First-principles data

r²SCAN run on Tm4Zn5Ge6 (Cmc2_1) finished: small-sphere absorption in water over the 400–700 nm range = 9.1 μm²/μm³, small-sphere absorption in water over the 700–1350 nm range = 3.6 μm²/μm³
r²SCAN run on LiCa3OsO6 (R-3c), T/K = 300 finished: lattice component of thermal conductivity (κl) = 2.9 W/mK, κL (isotopically pure) = 3.0 W/mK, phonon thermal conductivity κph in grains of size 100 nm = 2.4 W/mK, lattice thermal diffusivity = 1.1 mm²/s, constant-volume heat capacity = 2.76 MJ/(m³ K), heat-capacity-weighted anharmonic phonon linewidth as a percentage of frequency = 5.0